Simulation summary

| Formula | Space group | Functional | Result |
|---|---|---|---|
| trigonal Ba2O9PbTi3 | P3m1 | DFT-PBE | cell volume V 198.1 Å³; number of atoms in the cell 15 |
| tetragonal Al4FeRh2 | I4/mmm | r²SCAN-L | conventional cell volume 198.7 Å³; number of atoms in the cell 14 |
| rhombohedral CrS4Zn2 | R3m | r²SCAN+rVV10 | volume of the unit cell (hexagonal axes, 84 atoms) 1586 Å³ |
| cubic As4B3Ga | P-43m | DFT-PBEsol | unit-cell volume 125.8 Å³; number of formula units Z 1; volume per atom 15.72 Å³ |
| monoclinic C8H5NO6 | C2/c | r²SCAN+rVV10 | volume of the unit cell 828.8 Å³; number of formula units Z 4 |
| Sb5Ga3N4As4 | R3m | DFT-r2SCAN | unit-cell volume (hexagonal axes, 48 atoms) 1076 Å³ |
| tetragonal Rh2Si2Y | I4/mmm | DFT-r2SCAN | unit-cell volume (10 atoms) 162.5 Å³; volume per atom 16.25 Å³ |
| rhombohedral MgS3SeZn3 | R3m | SOGGA | cell volume V (hexagonal axes) 494.6 Å³; number of atoms in the cell 24; volume per atom 20.61 Å³ |
| orthorhombic HfMo5 | Cmmm | PET-OMat-S (machine-learned potential) | volume of the conventional unit cell 198.0 Å³; number of formula units Z 2 |
| K2HgSnTe4 | I-42m | r²SCAN+rVV10 | unit-cell volume 540.0 Å³; number of atoms in the cell 16; volume per atom 33.75 Å³ |
| hexagonal BMn3NiY | P6/mmm | DFT-r2SCAN | unit cell volume (12 atoms) 173.0 Å³ |
| rhombohedral AsGa4NP2 | R3m | DFT-HSE06 | unit cell volume (hexagonal axes, Z = 3) 447.5 Å³ |